Computed values

At the r2SCAN meta-GGA level, CsF2 in I4/mmm shows a constant-volume heat capacity at 50 K of 36.9 J/(mol K), a constant-volume heat capacity at 100 K of 56.7 J/(mol K), a constant-volume heat capacity at 200 K of 67.8 J/(mol K), a constant-volume heat capacity at 298 K of 71.1 J/(mol K), a constant-volume heat capacity at 600 K of 73.8 J/(mol K) and a constant-volume heat capacity at 1000 K of 74.4 J/(mol K).
According to r2SCAN meta-GGA, anti-bixbyite trizinc dinitride (Zn3N2) has a constant-volume heat capacity at 50 K of 24.5 J/(mol K), a constant-volume heat capacity at 100 K of 54.5 J/(mol K), a constant-volume heat capacity at 200 K of 87.5 J/(mol K), a constant-volume heat capacity at 298 K of 104.0 J/(mol K), a constant-volume heat capacity at 600 K of 118.5 J/(mol K) and a constant-volume heat capacity at 1000 K of 122.5 J/(mol K). When it is measured, the heat capacity is 109.3 J/(mol K) (298 K).
At the r2SCAN meta-GGA level, ZrInF5 in P2_1/c shows a constant-volume heat capacity at 50 K of 44.8 J/(mol K), a constant-volume heat capacity at 100 K of 83.3 J/(mol K), a constant-volume heat capacity at 200 K of 130.9 J/(mol K), a constant-volume heat capacity at 298 K of 151.2 J/(mol K), a constant-volume heat capacity at 600 K of 168.0 J/(mol K) and a constant-volume heat capacity at 1000 K of 172.2 J/(mol K).
At the r2SCAN meta-GGA level, L10 NiFe in P4/mmm shows a constant-volume heat capacity at 50 K of 7.6 J/(mol K), a constant-volume heat capacity at 100 K of 25.6 J/(mol K), a constant-volume heat capacity at 200 K of 41.2 J/(mol K), a constant-volume heat capacity at 298 K of 45.6 J/(mol K), a constant-volume heat capacity at 600 K of 48.8 J/(mol K) and a constant-volume heat capacity at 1000 K of 49.4 J/(mol K).
At the r2SCAN+U level, InGeWO6 in P4_2nm shows a constant-volume heat capacity at 50 K of 18.9 J/(mol K), a constant-volume heat capacity at 100 K of 59.4 J/(mol K), a constant-volume heat capacity at 200 K of 126.0 J/(mol K), a constant-volume heat capacity at 298 K of 164.7 J/(mol K), a constant-volume heat capacity at 600 K of 205.2 J/(mol K) and a constant-volume heat capacity at 1000 K of 216.9 J/(mol K).
At the r2SCAN+rVV10 level, K2CaMgSb2 in P-4m2 shows a constant-volume heat capacity at 50 K of 67.2 J/(mol K), a constant-volume heat capacity at 100 K of 112.8 J/(mol K), a constant-volume heat capacity at 200 K of 138.0 J/(mol K), a constant-volume heat capacity at 298 K of 144.0 J/(mol K), a constant-volume heat capacity at 600 K of 148.2 J/(mol K) and a constant-volume heat capacity at 1000 K of 149.4 J/(mol K).
According to r2SCAN+rVV10, TiSb3S8 in R-3m has a constant-volume heat capacity at 50 K of 71 J/(mol K), a constant-volume heat capacity at 100 K of 164 J/(mol K), a constant-volume heat capacity at 200 K of 250 J/(mol K), a constant-volume heat capacity at 298 K of 275 J/(mol K), a constant-volume heat capacity at 600 K of 293 J/(mol K) and a constant-volume heat capacity at 1000 K of 298 J/(mol K).
At the r2SCAN+rVV10 level, Bi4GeTe6S in P-3m1 shows a constant-volume heat capacity at 50 K of 176 J/(mol K), a constant-volume heat capacity at 100 K of 256 J/(mol K), a constant-volume heat capacity at 200 K of 287 J/(mol K), a constant-volume heat capacity at 298 K of 294 J/(mol K), a constant-volume heat capacity at 600 K of 298 J/(mol K) and a constant-volume heat capacity at 1000 K of 299 J/(mol K).